Simulation summary

Crystal & Symmetry & System & Functional & Linear specific heat coefficient γ [mJ/(mol K²)] \\
\hline
VP$_{2}$ & C2/m & -1.6% [001] uniaxial strain & PBEsol+DMFT & 0.915 \\